Calculated properties

CdMnSeTe in R-3m, #166 | DFT (LDA) (remark: another spin order may be lower) | magnetic moment per formula unit 3.22 μB
Co3AsO7 in R3m | DFT-r2SCAN | net magnetisation 0.00 μB per formula unit
Nb2CoNi3Si4 in C222, #21 | vdW-DF-C09 (remark: another spin order may be lower) | total magnetic moment 0.75 μB/formula unit
MoMnOsZn in F-43m, #216 | TM (remark: another spin order may be lower) | magnetic moment per formula unit 0.94 μB
YMnGa in Imma, #74 | DFT-r2SCAN | net magnetic moment 0.00 μB/formula unit
Sr3SnGeN2 in P2_1/m, #11 | DFT-PBEsol | magnetic moment 0.00 μB per formula unit
MnFeIn2 in P4/mmm, #123 | DFT-HSE06 (remark: doubtful: it relaxed to a cell whose proportions differ from the given one's by over 8%; other calculations of this phase find no net moment) | magnetic moment per formula unit 6.72 μB
VO(PO4) in P4/nmm | DFT-r2SCAN | magnetic moment per formula unit 0.00 μB
K2RuBr2F4 in C2/m, #12 | DFT-r2SCAN | magnetic moment per formula unit 2.00 μB
CaMnF6 in R-3, #148 | r²SCAN+rVV10 (remark: doubtful: it relaxed to a cell whose proportions differ from the given one's by over 8%) | total magnetic moment per formula unit 3.00 μB
Sr3ScCrO6 in R-3c, #167 | r²SCAN+U | net magnetisation 0.00 μB per formula unit
K3OBr in Pm-3m | r²SCAN+rVV10 | magnetic moment 0.00 μB/formula unit